Calculated properties

Compound; Space group; Functional; Remark; Result
TaRuAs; F4̄3m, #216; r²SCAN + spin-orbit coupling; The undoped crystal's own electrons and holes change the coefficient by 10 μV/K or more up to 10¹⁹ per cm³ at 900 K, and the second set's often at heavier doping and lower temperature too. Those values hang on the gap, and on giving electrons and holes the same relaxation time. r2SCAN usually makes a gap too narrow. HSE06 gives these bands a gap of 1.32 eV; "undoped Seebeck coefficient at 600 K -253 μV K⁻¹; undoped Seebeck coefficient at 900 K -168 μV K⁻¹"
half-Heusler DyAuPb; -; r²SCAN + spin-orbit coupling; The undoped crystal's own electrons and holes change the coefficient by 10 μV/K or more up to 10²⁰ per cm³ at 300 K, up to 10²⁰ at 600 K and up to 10²⁰ at 900 K, and the second set's often at heavier doping and lower temperature too. Those values, of which some even have their sign reversed, hang on the overlap, and on giving electrons and holes the same relaxation time. r2SCAN can close a real gap. In the DFT code and without spin-orbit coupling, HSE06 gives these bands no gap; "undoped Seebeck coefficient at 300 K -40 μV K⁻¹; undoped Seebeck coefficient at 600 K -50 μV K⁻¹; undoped Seebeck coefficient at 900 K -59 μV K⁻¹"
SrSn₂As₂; R3̄m, #166; r²SCAN + spin-orbit coupling; The undoped crystal's own electrons and holes change the coefficient by 10 μV/K or more up to 10¹⁹ per cm³ at 300 K, up to 10²⁰ at 600 K and up to 10²⁰ at 900 K, and the second set's often at heavier doping and lower temperature too. Those values, of which some even have their sign reversed, hang on the gap, and on giving electrons and holes the same relaxation time. r2SCAN usually makes a gap too narrow. HSE06 gives these bands a gap of 0.03 eV; "intrinsic S_aa(300 K) -148 μV K⁻¹; intrinsic S_aa(600 K) -115 μV K⁻¹; intrinsic S_aa(900 K) -91 μV K⁻¹; S_c (undoped, 300 K) 76 μV K⁻¹; S_c (undoped, 600 K) 31 μV K⁻¹; S_c (undoped, 900 K) 21 μV K⁻¹"
θ-tantalum nitride; -; r²SCAN + spin-orbit coupling; The undoped crystal's own electrons and holes change the coefficient by 10 μV/K or more up to 10¹⁹ per cm³ at 300 K, up to 10²⁰ at 600 K and up to 10²⁰ at 900 K, and the second set's often at heavier doping and lower temperature too. Those values hang on the overlap, and on giving electrons and holes the same relaxation time. r2SCAN can close a real gap. HSE06 gives these bands no gap; "intrinsic S_aa(300 K) 7 μV K⁻¹; intrinsic S_aa(600 K) 29 μV K⁻¹; intrinsic S_aa(900 K) 46 μV K⁻¹; S_c (undoped, 300 K) 36 μV K⁻¹; S_c (undoped, 600 K) 57 μV K⁻¹; S_c (undoped, 900 K) 66 μV K⁻¹"